DFT results

LaNi2As2 in I4/mmm (-0.75% biaxial strain in the (001) plane) was studied in PBEsol, where its density of states within about 0.2 eV of the Fermi level equals 0.450 states/eV per atom, its energy relative to the unstrained cell equals 0.939 meV/atom and its mean in-plane stress, positive in tension equals -1.178 GPa.

Within r2SCAN+rVV10, Rb2UPuS4 in P2/m is found to have a volume of 28.4 Å³ per atom.

Within r2SCAN, Re₇Co₃ in P2₁, monoclinic is found to have a formation energy of 0.05 eV per atom.

Within r2SCAN, Tl₃NpBr₂F₆ in P3̄m1, trigonal is found to have a magnetisation of 0.083 T.

Within r2SCAN, CaAgZn₂Ga₂ in P3̄m1, trigonal is found to have a quadrupole coupling size (Ga) of 20.6 MHz and a highest NQR line (Ga) of 10.3 MHz.

CsLi₂Au₄ in P4/mmm, tetragonal was studied in r2SCAN, where its magnetic moment equals 0.00 μB per atom.

Within LDA, WH in P6₃/mmc, hexagonal (-3% (0001) biaxial strain) is found to have a lowest optical phonon at the zone centre (negative if imaginary) of 150.6 cm⁻¹.

Within r2SCAN, TaNbO4 in I41md is found to have a mean Bader charge (Ta) of 2.72 e, a mean Bader charge (Nb) of 2.35 e and a mean Bader charge (O) of -1.27 e.